Ge2Sn in I4/mmm | GFN1-xTB (tight binding) | unit-cell volume (Z = 2): 106.6 Å³ | volume per atom: 17.76 Å³
Cu2WP2Cl2 in Fmm2 | r²SCAN+D3(BJ) | volume of the conventional unit cell (28 atoms): 609.1 Å³
Ag2Au6GeSb in C2 | HISS | volume of the unit cell (Z = 2): 365.1 Å³
Sr5In4N2 in Immm | r²SCAN+rVV10 | cell volume V (Z = 2): 581.2 Å³